First-principles data

Compound, Symmetry, Method, Remark, Result
YSc, "P-6m2, hexagonal", GGA-PBEsol, -, volume of the conventional unit cell 54.70 Å³; number of formula units Z 1
K2SnHfTe2Se2, "P2/m, monoclinic", GGA-PBEsol, -, volume of the conventional unit cell 244.6 Å³; number of formula units Z 1; volume per atom 30.58 Å³
Ag5Pt, Cmmm, r²SCAN, -, volume of the conventional unit cell (12 atoms) 201.9 Å³; volume per atom 16.83 Å³
Zn4P2BrCl, I-4, PBE0-1/3, -, volume of the conventional unit cell 369.9 Å³; number of atoms in the cell 16; volume per atom 23.12 Å³
ScInN2, P4/mmm, r²SCAN, -, volume of the conventional unit cell 48.48 Å³; number of atoms in the cell 4
Sb4Te3, R-3m, r2SCAN+rVV10, -, "volume of the conventional unit cell (hexagonal axes, Z = 6) 1352 Å³"
InGaPSb, "Pmmm, orthorhombic", GGA-PBEsol, -, volume of the conventional unit cell 83.78 Å³; number of formula units Z 1
Zn2GaAl2, "I4/mmm, tetragonal", vdW-DF-cx, -, volume of the conventional unit cell 176.9 Å³; number of formula units Z 2; volume per atom 17.69 Å³
cubic perovskite calcium metastannate, "Pm-3m, cubic", HSE, -, volume of the conventional unit cell 64.83 Å³; number of atoms in the cell 5
InB3N3As, "P3m1, trigonal", GGA-PBEsol, -, volume of the conventional unit cell (8 atoms) 96.64 Å³
MgHgTe2, "Amm2, orthorhombic", DFT-LDA, -, volume of the conventional unit cell 1065 Å³; number of formula units Z 8; volume per atom 33.27 Å³
LiLa4AuO8, "Cmmm, orthorhombic", DFT-LDA, -, volume of the conventional unit cell 370.5 Å³; number of formula units Z 2
CuSn5Sb4, "I4/mmm, tetragonal", r²SCAN, -, volume of the conventional unit cell 544.5 Å³; number of atoms in the cell 20
α-quartz silicon(IV) oxide, "P3_221, trigonal", r²SCAN, -, volume of the conventional unit cell (9 atoms) 113.9 Å³
TaAl, "P2_13, cubic", TM, -, volume of the conventional unit cell 135.6 Å³; number of atoms in the cell 8
barium diazide (BaN6), "P2_1/m, monoclinic", HSEsol+SOC, -, volume of the conventional unit cell (14 atoms) 220.4 Å³
VNiSi, "F-43m, cubic", r²SCAN, -, volume of the conventional unit cell (Z = 4) 161.7 Å³
NbO(AsO4), "P4/n, tetragonal", r2SCAN0, -, volume of the conventional unit cell 173.7 Å³; number of atoms in the cell 14; volume per atom 12.41 Å³
V4W3Mo4, "C2/m, monoclinic", r²SCAN, -, volume of the conventional unit cell (Z = 2) 326.0 Å³
ZnMoO4·H2O, "C2/c, monoclinic", r²SCAN, -, volume of the conventional unit cell (36 atoms) 430.9 Å³; volume per atom 11.97 Å³
Y3Ir2AgIn3, P-62m, optB88-vdW, -, volume of the conventional unit cell 197.1 Å³; number of formula units Z 1; volume per atom 21.90 Å³
Sb2TeO6, "Ccce, orthorhombic", HSE, -, volume of the conventional unit cell (36 atoms) 485.0 Å³
Y2Mn2Ga2Ge, "C2/m, monoclinic", GGA-PBEsol, -, volume of the conventional unit cell 255.1 Å³; number of formula units Z 2
Ca3RuO6, "P2_1/c, monoclinic", r2SCAN+U, -, volume of the conventional unit cell 253.2 Å³; number of atoms in the cell 20
LiAgB2S4, I-4, PET-MAD-S 1.6 (machine-learned potential), -, volume of the conventional unit cell (16 atoms) 248.7 Å³
CrAl2ScN, "P4/mmm, tetragonal", PET-OMat-S (machine-learned potential), -, volume of the conventional unit cell (5 atoms) 70.39 Å³
LiZnInSe3, "Cm, monoclinic", GGA-PBEsol, -, volume of the conventional unit cell (Z = 2) 295.2 Å³
Co3Fe, "C2/m, monoclinic", SevenNet-0 (machine-learned potential), -, volume of the conventional unit cell (Z = 2) 88.52 Å³; volume per atom 11.07 Å³
Ca3Au, "Pnma, orthorhombic", GGA-PBEsol, -, volume of the conventional unit cell (16 atoms) 505.9 Å³
CoNi3GeSi3, "Pm, monoclinic", SevenNet-l3i5 (machine-learned potential), -, volume of the conventional unit cell (8 atoms) 99.14 Å³; volume per atom 12.39 Å³
CoFe, P-6m2, GGA-PBE, doubtful, volume of the conventional unit cell (Z = 1) 20.43 Å³; volume per atom 10.22 Å³
Al2NP, Pmc21, GGA-PBEsol, -, volume of the conventional unit cell 117.8 Å³; number of formula units Z 2; volume per atom 14.72 Å³